Computed values

We ran r2SCAN meta-GGA on FeZn2Ga (space group I4/mmm) and found that its L* (CIELAB colour) is 81, its CIELAB a* is -2, its colour coordinate b* is -4 and its CIELAB chroma C* is 4. When Y2CuSn3 (space group Fmmm) is calculated with r2SCAN meta-GGA, the L* (CIELAB colour) is 80, the CIELAB a* is 1, the colour coordinate b* is 5 and the CIELAB chroma C* is 5. We ran r2SCAN meta-GGA on Ga4Al3 (space group C2/m) and found that its L* (CIELAB colour) is 96, its CIELAB a* is 0.00, its colour coordinate b* is 0.00 and its CIELAB chroma C* is 0.00. When HfNb2Be9 (space group R-3m) is calculated with r2SCAN meta-GGA, the L* (CIELAB colour) is 77, the CIELAB a* is 2, the colour coordinate b* is 2 and the CIELAB chroma C* is 3. We ran r2SCAN meta-GGA on La3Zr (space group I4/mmm) and found that its L* (CIELAB colour) is 87, its CIELAB a* is 0.00, its colour coordinate b* is 0.00 and its CIELAB chroma C* is 0.00. When ScZr (space group Pmmn) is calculated with r2SCAN meta-GGA, the L* (CIELAB colour) is 80, the CIELAB a* is 0.00, the colour coordinate b* is -1 and the CIELAB chroma C* is 1. We ran r2SCAN meta-GGA on BaNi2P3 (space group Cmcm) and found that its L* (CIELAB colour) is 75, its CIELAB a* is -2, its colour coordinate b* is 16 and its CIELAB chroma C* is 17. We ran r2SCAN meta-GGA on V5GaSi2 (space group I4/mcm) and found that its L* (CIELAB colour) is 77, its CIELAB a* is 0.00, its colour coordinate b* is 1 and its CIELAB chroma C* is 1. We ran r2SCAN meta-GGA on Pt2AuZn3 (space group P4/mmm) and found that its L* (CIELAB colour) is 82, its CIELAB a* is 6, its colour coordinate b* is 11 and its CIELAB chroma C* is 12. When Fe2CoZnN (space group P4/mmm) is calculated with r2SCAN meta-GGA, the L* (CIELAB colour) is 74, the CIELAB a* is -1, the colour coordinate b* is 3 and the CIELAB chroma C* is 3. We ran r2SCAN meta-GGA on LaCuSi3 (space group I4mm) and found that its L* (CIELAB colour) is 83, its CIELAB a* is 0.00, its colour coordinate b* is 2 and its CIELAB chroma C* is 2. When CaEuFeNbO6 (space group F-43m) is calculated with r2SCAN+U, the L* (CIELAB colour) is 45, the CIELAB a* is 4, the colour coordinate b* is -1 and the CIELAB chroma C* is 5. When Zr2Pd2Al (space group P4/mbm) is calculated with r2SCAN meta-GGA, the L* (CIELAB colour) is 79, the CIELAB a* is 0.00, the colour coordinate b* is -1 and the CIELAB chroma C* is 1. We ran r2SCAN meta-GGA on Sc2RhSi (space group Amm2) and found that its L* (CIELAB colour) is 77, its CIELAB a* is 1, its colour coordinate b* is 6 and its CIELAB chroma C* is 6. We ran r2SCAN meta-GGA on U3Fe2Ge7 (space group Cmmm) and found that its L* (CIELAB colour) is 76, its CIELAB a* is 3, its colour coordinate b* is 3 and its CIELAB chroma C* is 4. When ThSn2 (space group Cmcm) is calculated with r2SCAN meta-GGA, the L* (CIELAB colour) is 78, the CIELAB a* is 1, the colour coordinate b* is 3 and the CIELAB chroma C* is 3.